Ge₃RhY₂ (Pmm2, #25) was studied in DFT-r2SCAN, where its Drude plasma frequency equals 3.55 eV, its Fermi velocity vF (rms) equals 4.60 ×10⁵ m/s, its interconnect figure of merit ρλ equals 20.1 ×10⁻¹⁶ Ω m², its ħω_p,min equals 2.84 eV, its largest principal plasma frequency equals 4.06 eV and its ρλ product along the best axis equals 16.6 ×10⁻¹⁶ Ω m². the (101) N₄Sc₃Zr₂ surface (C2/m, #12) was studied in DFT-r2SCAN, where its workfunction equals 2.90 eV. Within DFT-r2SCAN, the (110) AlCoMn surface (I4mm, #107) is found to have a surface energy per unit area of 1.95 J/m^2. Within DFT-r2SCAN, the (112̄1) LaMgPd surface (P6̄2m, #189) is found to have a surface energy per unit area of 0.94 J/m^2. RhSi3P3 (P21) was studied in DFT-r2SCAN, where its C44 equals 78.3 GPa, its C55 equals 97.4 GPa, its C66 equals 63.7 GPa, its C15 equals -2.3 GPa, its C25 equals -2.6 GPa and its C35 equals -1.0 GPa. Within DFT-r2SCAN, Br-site Se (4-fold site) in Br₄FeNa₂ (Cmmm, #65) (1 in 16) is found to have a lattice parameter a of 8.416 Å, a lattice parameter b of 11.55 Å, a lattice parameter c of 4.125 Å, an average nearest-neighbor distance at the 4-coordinate dopant site of 2.662 Å and a lattice volume change on a per-atom basis of 1.649 %. Within DFT-HSE06, a Ga monovacancy in BeCuGaSe₃ (Cm, #8) is found to have a (2−/3−) charge transition level above the VBM of 1.19 eV and a (2−/3−) charge transition level below the CBM of 0.60 eV. Within DFT-r2SCAN, Ta3WMo (C2/m) is found to have a reflectivity for light of wavelength 450 nm of 51 %, a reflectivity for light of wavelength 550 nm of 54 %, a reflectivity for light of wavelength 633 nm of 56 % and a reflectivity for light of wavelength 650 nm of 56 %. Within DFT-r2SCAN, Ca₂PtY (P4mm, #99) is found to have an imaginary dielectric function ε2 (interband only) at 3 eV of 3.3 and an imaginary dielectric function ε2 (interband only) at 5 eV of 5.0. Co₂InTa (Fm3̄m, #225) was studied in r2SCAN with spin–orbit coupling, where its spin magnetisation equals 0.41 T. Pb₂S₂SnTe (P3̄m1, #164) (+2.4% uniaxial strain along [0001], other dimensions held) was studied in DFT-HSE06, where its calculated E_gap equals 0.53 eV. Ca₃F₂Sn (Cmcm, #63) was studied in HSE06 with spin–orbit coupling, where its Seebeck coefficient S (undoped, DOS scattering, 900 K) equals -649 μV/K. Within r2SCAN+U, BaDyFe4O7 (P21) is found to have an average electron effective mass of 20.00 mₑ. H₈N₂S₂Si₄ (C2/c, #15) was studied in r2SCAN+rVV10+SOC, where its average electron effective mass equals 1.19 mₑ. Within r2SCAN+U, F₁₂UZr₂ (C2/m, #12) is found to have a formation enthalpy of -4.05 eV per atom. ordered Nb₂Se₀.₅S₀.₅ (Imma, #74) was studied in r2SCAN+D3(BJ), where its density of states within about 0.4 eV of the Fermi energy equals 0.562 states/eV per atom and its mixing energy relative to Nb₂Se and Nb₂S in the P4/nmm structure equals 6.926 meV per atom.